BiNiIO6 [P-31c] was studied in HSE (remark: without scattering by spins), where its a-axis lattice thermal conductivity at 300 K (BTE, HSE06) equals 4.31 W/(m·K), its κ_L along b at 300 K (BTE, HSE06) equals 4.31 W/(m·K), its BTE-predicted c-direction phonon thermal conductivity κ_ph at 300 K in HSE06 equals 3.72 W/(m·K), its mean phonon thermal conductivity κ_ph at 300 K for isotopically pure material (Boltzmann transport, HSE06) equals 4.13 W/(m·K) and its κ_L along the highest-κ_L direction (BTE, HSE06, 300 K) equals 4.31 W/(m·K). Within HSE, Ca3AlAs3 [Pnma] is found to have an a-axis lattice thermal conductivity at 300 K (BTE, HSE06) of 1.70 W/(m·K), a κ_L along b at 300 K (BTE, HSE06) of 3.48 W/(m·K), a BTE-predicted c-direction phonon thermal conductivity κ_ph at 300 K in HSE06 of 1.45 W/(m·K), a mean free path above which phonons carry half of the heat at 300 K (Boltzmann transport, HSE06) of 14.9 nm, a mean phonon thermal conductivity κ_ph at 300 K for isotopically pure material (Boltzmann transport, HSE06) of 2.23 W/(m·K) and a proportion of heat-carrying phonon scattering due to 4-phonon interactions at 300 K (Peierls-Boltzmann equation, HSE06 hybrid functional) of 6.4 %. Within HSE, zircon-type ScVO4 is found to have an a-axis lattice thermal conductivity at 300 K (BTE, HSE06) of 3.57 W/(m·K), a κ_L along b at 300 K (BTE, HSE06) of 3.57 W/(m·K), a BTE-predicted c-direction phonon thermal conductivity κ_ph at 300 K in HSE06 of 3.50 W/(m·K), a mean free path above which phonons carry half of the heat at 300 K (Boltzmann transport, HSE06) of 2.6 nm, a mean phonon thermal conductivity κ_ph at 300 K for isotopically pure material (Boltzmann transport, HSE06) of 3.55 W/(m·K) and a proportion of heat-carrying phonon scattering due to 4-phonon interactions at 300 K (Peierls-Boltzmann equation, HSE06 hybrid functional) of 15.5 %. DyGaO3 [Pnma] was studied in HSE, where its a-axis lattice thermal conductivity at 300 K (BTE, HSE06) equals 6.16 W/(m·K), its κ_L along b at 300 K (BTE, HSE06) equals 6.47 W/(m·K), its BTE-predicted c-direction phonon thermal conductivity κ_ph at 300 K in HSE06 equals 6.75 W/(m·K), its mean free path above which phonons carry half of the heat at 300 K (Boltzmann transport, HSE06) equals 49.2 nm, its mean phonon thermal conductivity κ_ph at 300 K for isotopically pure material (Boltzmann transport, HSE06) equals 6.50 W/(m·K) and its proportion of heat-carrying phonon scattering due to 4-phonon interactions at 300 K (Peierls-Boltzmann equation, HSE06 hybrid functional) equals 8.1 %.